Task: estimate the PBEsol result for hexagonal tantalum diboride.
Answer: electron mean free path at room temperature 6.620 nm

Q: What does PBEsol give for zirconium trialuminide in Pm-3m (cell parameters taken from ZrIr3)?
A: The electron mean free path at room temperature is 14.87 nm.